{"compound": "AsMnZr", "space_group": "I4/mmm", "method": "DFT-r2SCAN", "(ρλ)_max (worst transport axis) [×10⁻¹⁶ Ω m²]": 28.1}